Calculated properties

According to PET-OMAD-S (machine-learned potential), hexagonal Re₃Ru₅ (space group P6̄m2) has a cell volume (8 atoms) of 110.2 Å³.
At the hybrid DFT (HSE06) level, tetragonal Al₃Co₂Mn (space group P4/mmm) (remark: doubtful: the cell isn't fully relaxed) shows a cell volume of 74.65 Å³ and a number of formula units Z of 1.
At the DFT (PBEsol) level, HgZn2S2Te (space group P3m1) shows a cell volume of 144.9 Å³ and a number of formula units Z of 1.
At the DFT (r2SCAN) level, NaRuO2 (space group C2/m) shows a cell volume of 86.08 Å³ and a number of formula units Z of 2.
According to hybrid DFT (HSE06), tetragonal Ag₂Li₂S₄Ti (space group I4̄2m) has a cell volume (18 atoms) of 384.5 Å³.
At the AM05 level, fluorite-type platinum dialuminide (space group Fm3̄m) shows a cell volume (12 atoms) of 206.3 Å³.
At the DFT (r2SCAN) level, tetragonal BRh₄Sr₂ (space group I4/mmm) shows a cell volume of 273.7 Å³ and a number of atoms in the cell of 14.
At the DFT (r2SCAN) level, hexagonal Sc₂Te₃Zr (space group P6₃/mmc) shows a cell volume of 304.4 Å³ and a number of atoms in the cell of 12.
At the hybrid DFT (HSE06) level, tetragonal rubidium lead trichloride (space group I4/mcm) shows a cell volume (Z = 4) of 694.2 Å³.
At the rigid-ion Morse (force field) level, Ti2GeO6 (space group C222) shows a cell volume (Z = 2) of 332.5 Å³.
At the rVV10 level, rhombohedral BiGeSbTe₄ (space group R3m) shows a cell volume (hexagonal axes, 21 atoms) of 701.7 Å³.
According to MACE-MPA-0 (machine-learned potential), tetragonal PdRuTi₄ (space group P4/mmm) has a cell volume (6 atoms) of 93.89 Å³.